DFT results

crystal, symmetry, theory, result
Ca4PdN2, Cmcm, r2SCAN, nitrogen electric field gradient (Vzz) 1.53 ×10²¹ V/m²; EFG asymmetry parameter η at the N site 0.26; magnitude of the N quadrupole coupling constant 0.756 MHz; N NQR frequency ν_NQR (highest line) 0.617 MHz
C3H4KN7O, P2_1, r2SCAN+rVV10, potassium electric field gradient (Vzz) 1.81 ×10²¹ V/m²; EFG asymmetry parameter η at the K site 0.55; magnitude of the K quadrupole coupling constant 2.64 MHz; K NQR frequency ν_NQR (highest line) 1.38 MHz; oxygen electric field gradient (Vzz) -13.2 ×10²¹ V/m²; EFG asymmetry parameter η at the O site 0.88
ScCoRuSi2, I-4m2, r2SCAN, silicon electric field gradient (Vzz) -1.69 ×10²¹ V/m²; EFG asymmetry parameter η at the Si site 0.20
Pt5TlP, P4/mmm, r2SCAN, thallium electric field gradient (Vzz) 8.96 ×10²¹ V/m²; EFG asymmetry parameter η at the Tl site 0.00; phosphorus electric field gradient (Vzz) 0.62 ×10²¹ V/m²; EFG asymmetry parameter η at the P site 0.00
Ca3GaBi3, Pnma, r2SCAN+rVV10, gallium electric field gradient (Vzz) -0.94 ×10²¹ V/m²; EFG asymmetry parameter η at the Ga site 0.66; magnitude of the Ga quadrupole coupling constant 3.89 MHz; Ga NQR frequency ν_NQR (highest line) 2.08 MHz
SrAg3In3, Pmmn, r2SCAN, strontium electric field gradient (Vzz) -0.58 ×10²¹ V/m²; EFG asymmetry parameter η at the Sr site 0.85; magnitude of the Sr quadrupole coupling constant 4.31 MHz; Sr NQR frequency ν_NQR (highest line) 0.675 MHz
hafnium digermanide (HfGe2), P6_222, r2SCAN, hafnium electric field gradient (Vzz) -4.51 ×10²¹ V/m²; EFG asymmetry parameter η at the Hf site 0.15; magnitude of the Hf quadrupole coupling constant 367 MHz; Hf NQR frequency ν_NQR (highest line) 78.5 MHz; germanium electric field gradient (Vzz) -9.54 ×10²¹ V/m²; EFG asymmetry parameter η at the Ge site 0.63
SrIr3B2, P6/mmm, r2SCAN, strontium electric field gradient (Vzz) 16.6 ×10²¹ V/m²; EFG asymmetry parameter η at the Sr site 0.00; magnitude of the Sr quadrupole coupling constant 122 MHz; Sr NQR frequency ν_NQR (highest line) 20.4 MHz; EFG asymmetry parameter η at the B site 0.00
Ag2IrF7, C2/c, r2SCAN, silver electric field gradient (Vzz) 5.10 ×10²¹ V/m²; EFG asymmetry parameter η at the Ag site 0.82
Mg5Rh6Sn, Cmmm, r2SCAN, tin electric field gradient (Vzz) -0.47 ×10²¹ V/m²; EFG asymmetry parameter η at the Sn site 0.59
MnCr2TiO6, R3, r2SCAN+U, manganese electric field gradient (Vzz) 4.00 ×10²¹ V/m²; EFG asymmetry parameter η at the Mn site 0.00; magnitude of the Mn quadrupole coupling constant 31.9 MHz; Mn NQR frequency ν_NQR (highest line) 9.57 MHz; titanium electric field gradient (Vzz) 3.07 ×10²¹ V/m²; EFG asymmetry parameter η at the Ti site 0.00
Bi2Sn6Se9, Cmcm, r2SCAN+rVV10, bismuth electric field gradient (Vzz) -3.78 ×10²¹ V/m²; EFG asymmetry parameter η at the Bi site 0.07; magnitude of the Bi quadrupole coupling constant 38.5 MHz; Bi NQR frequency ν_NQR (highest line) 6.42 MHz
Pb4I7Br, P3m1, r2SCAN+rVV10, bromine electric field gradient (Vzz) -4.52 ×10²¹ V/m²; EFG asymmetry parameter η at the Br site 0.00; magnitude of the Br quadrupole coupling constant 33.7 MHz; Br NQR frequency ν_NQR (highest line) 16.9 MHz
V2WAl, P4/mmm, r2SCAN, vanadium electric field gradient (Vzz) -4.43 ×10²¹ V/m²; EFG asymmetry parameter η at the V site 0.08; magnitude of the V quadrupole coupling constant 5.57 MHz; V NQR frequency ν_NQR (highest line) 1.19 MHz; tungsten electric field gradient (Vzz) -10.1 ×10²¹ V/m²; EFG asymmetry parameter η at the W site 0.00
V2Ni5Ir2, P-1, r2SCAN, vanadium electric field gradient (Vzz) -2.46 ×10²¹ V/m²; EFG asymmetry parameter η at the V site 0.44; magnitude of the V quadrupole coupling constant 3.09 MHz; V NQR frequency ν_NQR (highest line) 0.649 MHz
Sc3Cu2Ga2, Immm, r2SCAN, copper electric field gradient (Vzz) 7.27 ×10²¹ V/m²; EFG asymmetry parameter η at the Cu site 0.15; magnitude of the Cu quadrupole coupling constant 38.7 MHz; Cu NQR frequency ν_NQR (highest line) 19.4 MHz; gallium electric field gradient (Vzz) 10.3 ×10²¹ V/m²; EFG asymmetry parameter η at the Ga site 0.46
Ti4Co5Al, P4/mmm, r2SCAN, aluminum electric field gradient (Vzz) -1.26 ×10²¹ V/m²; EFG asymmetry parameter η at the Al site 0.00; magnitude of the Al quadrupole coupling constant 4.46 MHz; Al NQR frequency ν_NQR (highest line) 1.34 MHz
LiBa2B5O10, P2_1/m, r2SCAN, lithium electric field gradient (Vzz) -0.111 ×10²¹ V/m²; EFG asymmetry parameter η at the Li site 0.03; magnitude of the Li quadrupole coupling constant 0.107 MHz; Li NQR frequency ν_NQR (highest line) 0.054 MHz; barium electric field gradient (Vzz) -7.79 ×10²¹ V/m²; EFG asymmetry parameter η at the Ba site 0.89
Ti3Cu2Zn3, Immm, r2SCAN, copper electric field gradient (Vzz) 0.75 ×10²¹ V/m²; EFG asymmetry parameter η at the Cu site 0.65; magnitude of the Cu quadrupole coupling constant 3.97 MHz; Cu NQR frequency ν_NQR (highest line) 2.12 MHz
Ba2Ag(PO4)2, C2/m, r2SCAN, phosphorus electric field gradient (Vzz) -1.91 ×10²¹ V/m²; EFG asymmetry parameter η at the P site 0.93
BaSeS2, P-42_1m, r2SCAN+rVV10, sulfur electric field gradient (Vzz) 24.0 ×10²¹ V/m²; EFG asymmetry parameter η at the S site 0.15; magnitude of the S quadrupole coupling constant 40.3 MHz; S NQR frequency ν_NQR (highest line) 20.2 MHz
La3Co2Ge2, Immm, r2SCAN, cobalt electric field gradient (Vzz) -4.32 ×10²¹ V/m²; EFG asymmetry parameter η at the Co site 0.43; magnitude of the Co quadrupole coupling constant 43.9 MHz; Co NQR frequency ν_NQR (highest line) 9.23 MHz; germanium electric field gradient (Vzz) 2.08 ×10²¹ V/m²; EFG asymmetry parameter η at the Ge site 0.85
Ni2Rh4Sn2B, I4/mmm, r2SCAN, nickel electric field gradient (Vzz) 0.42 ×10²¹ V/m²; EFG asymmetry parameter η at the Ni site 0.00; magnitude of the Ni quadrupole coupling constant 1.66 MHz; Ni NQR frequency ν_NQR (highest line) 0.828 MHz; rhodium electric field gradient (Vzz) -5.44 ×10²¹ V/m²; EFG asymmetry parameter η at the Rh site 0.29
Pt2ZnIn2, Immm, r2SCAN, zinc electric field gradient (Vzz) 12.2 ×10²¹ V/m²; EFG asymmetry parameter η at the Zn site 0.71; magnitude of the Zn quadrupole coupling constant 36.1 MHz; Zn NQR frequency ν_NQR (highest line) 10.0 MHz; indium electric field gradient (Vzz) -6.78 ×10²¹ V/m²; EFG asymmetry parameter η at the In site 0.41
C20H20Cl2N4PtS4, P-1, r2SCAN+rVV10, chlorine electric field gradient (Vzz) -2.44 ×10²¹ V/m²; EFG asymmetry parameter η at the Cl site 0.34; magnitude of the Cl quadrupole coupling constant 4.82 MHz; Cl NQR frequency ν_NQR (highest line) 2.45 MHz
Sc2W2C3, C2/m, r2SCAN, scandium electric field gradient (Vzz) 1.59 ×10²¹ V/m²; EFG asymmetry parameter η at the Sc site 0.04; magnitude of the Sc quadrupole coupling constant 8.44 MHz; Sc NQR frequency ν_NQR (highest line) 1.81 MHz; tungsten electric field gradient (Vzz) -41.5 ×10²¹ V/m²; EFG asymmetry parameter η at the W site 0.48
K2NiBr2Cl4, I4/mmm, r2SCAN+U+rVV10, chlorine electric field gradient (Vzz) 25.7 ×10²¹ V/m²; EFG asymmetry parameter η at the Cl site 0.00; magnitude of the Cl quadrupole coupling constant 50.7 MHz; Cl NQR frequency ν_NQR (highest line) 25.4 MHz
AcInSn2Br8, P-1, r2SCAN+rVV10, indium electric field gradient (Vzz) -2.98 ×10²¹ V/m²; EFG asymmetry parameter η at the In site 0.50; magnitude of the In quadrupole coupling constant 55.6 MHz; In NQR frequency ν_NQR (highest line) 9.08 MHz; actinium electric field gradient (Vzz) -8.99 ×10²¹ V/m²; EFG asymmetry parameter η at the Ac site 0.18
Ag2AsS3, Imm2, r2SCAN, silver electric field gradient (Vzz) 2.44 ×10²¹ V/m²; EFG asymmetry parameter η at the Ag site 0.75; arsenic electric field gradient (Vzz) 10.8 ×10²¹ V/m²; EFG asymmetry parameter η at the As site 0.85; magnitude of the As quadrupole coupling constant 81.5 MHz; As NQR frequency ν_NQR (highest line) 45.4 MHz
Cr2VO5, I4_1/amd, r2SCAN+U, chromium electric field gradient (Vzz) 2.97 ×10²¹ V/m²; EFG asymmetry parameter η at the Cr site 0.89; magnitude of the Cr quadrupole coupling constant 10.8 MHz; Cr NQR frequency ν_NQR (highest line) 6.06 MHz; vanadium electric field gradient (Vzz) 10.5 ×10²¹ V/m²; EFG asymmetry parameter η at the V site 0.00
C14H14FeO7, P2_1, r2SCAN+rVV10, iron electric field gradient (Vzz) -7.44 ×10²¹ V/m²; EFG asymmetry parameter η at the Fe site 0.61
C17H11Cl2CuHgN5, P-1, r2SCAN+rVV10, copper electric field gradient (Vzz) -11.9 ×10²¹ V/m²; EFG asymmetry parameter η at the Cu site 0.41; magnitude of the Cu quadrupole coupling constant 63.4 MHz; Cu NQR frequency ν_NQR (highest line) 32.6 MHz